Computed values

[r2SCAN+rVV10] ThOCl2 (P21/m): net magnetic moment μ = 0.00 Bohr magnetons per atom
[r2SCAN+U] WIBr2 (Cmcm, orthorhombic): net magnetic moment μ = 0.00 Bohr magnetons per atom
[DFT (r2SCAN)] Na2Zn5Sc2S9 (P3m1): net magnetic moment μ = 0.00 Bohr magnetons per atom
[DFT (r2SCAN)] InY2Si2 (P4/mbm, tetragonal): net magnetic moment μ = 0.00 Bohr magnetons per atom
[DFT (PBEsol)] Rh3Ag (Pm-3m, cubic) (remark: doubtful): net magnetic moment μ = 0.11 Bohr magnetons per atom
[r2SCAN+rVV10] Sn2ZrF8 (C2/m, monoclinic): net magnetic moment μ = 0.00 Bohr magnetons per atom
[DFT (r2SCAN)] barium zirconium borate (R-3, rhombohedral): net magnetic moment μ = 0.00 Bohr magnetons per atom
[DFT (r2SCAN)] zinc silicate phase II: net magnetic moment μ = 0.00 Bohr magnetons per atom